Computed values

We ran r2SCAN+rVV10 on CsSbTe in P2₁/m and found that its ρ_calc is 4.68 g/cm³, its energy relative to the most stable decomposition products is 77 meV per atom and its atomization energy per atom is 2.71 eV atom⁻¹.
We ran DFT-PBEsol on SrMg2As2 in P-3m1 and found that its static ε_r is 15.0.
We ran PET-OMat-S (machine-learned potential) on ordered Sc₀.₅Al₀.₅N in P3m1 and found that its volume is 12.6 Å3/atom.
When HfBaS₃ in P3m1 is calculated with DFT-PBEsol, the hole effective mass (harmonic mean over directions) is 0.825 m_e, the VRH shear modulus G is 22.56 GPa, the E_VRH is 60.94 GPa, the stiffness matrix element C11 is 105.3 GPa and the stiffness matrix element C12 is 76.02 GPa.
When CrF₆ in R3̄ is calculated with r2SCAN+rVV10, the magnitude of the lattice energy is 54.9 kJ/mol.
When Ca3Cu4Ge in I4/mcm is calculated with DFT-r2SCAN, the volume is 21.6 Å3/atom.
When InNaSe₂ in R3̄m (at 1 GPa) is calculated with DFT-PBEsol, the stiffness matrix element C33 is 66.02 GPa, the stiffness matrix element C44 is 25.78 GPa, the polycrystalline Poisson's ratio ν (Hill average) is 0.257, the isotropic aggregate V_P is 3.961 km/s, the S-wave velocity of the polycrystalline material is 2.266 km/s and the Debye temperature from elastic constants is 262.6 K.
We ran DFT-r2SCAN on Ga₅TlCu₂ in P4/nmm and found that its volume is 18.4 Å3/atom.
We ran DFT-HSE06 on AgTlSe in Pnma and found that its calculated energy gap is 1.06 eV.
We ran DFT-HSE06 on CsSbO₂ in C2/c and found that its volume is 24.8 Å3/atom.
When ordered PbS₀.₅Se₀.₅ in P3m1 is calculated with PET-OMat-S (machine-learned potential) (remark: without LO-TO splitting), the ω_max(Γ) is 151 cm⁻¹.
We ran DFT-r2SCAN on ThOs in Pm-3m and found that its maximum on-site magnetic moment is 0.37 μ_B, its magnetic polarization J is 0.00 T, its spin polarization ratio at the Fermi energy (absolute value) is 0.0 % and its lowest energy among non-FM spin configurations, referenced to FM is -15 meV per magnetic atom.
When MnEuSbF in P4/nmm is calculated with r2SCAN+rVV10, the ρ_calc is 6.91 g/cm³, the energy relative to the most stable decomposition products is -59 meV per atom and the atomization energy per atom is 4.41 eV atom⁻¹.
When orthorhombic BiF₃ is calculated with GW (G₀W₀@HSE06), the calculated energy gap is 8.21 eV.
We ran DFT-PBEsol on Sr4GeO6 in R-3c (compare: mixture) and found that its PBEsol band gap is 2.89 eV.
We ran PBEsol+DMFT at 600 K with a fixed double counting, paramagnetic on NiCoAs in F4̄3m (double counting: fixed, kelvin: 600) and found that its energy gap from paramagnetic DMFT is 0.0 eV, its mass enhancement m*/m from DFT+DMFT is 1.4, its DMFT-calculated electronic heat capacity coefficient per f.u. is 8.6 mJ/(mol K²), its max. long-lived local moment m_z (DMFT, PM phase) is 0.2 μ_B and its max. local √⟨m_z²⟩ (DMFT) is 1.44 μ_B.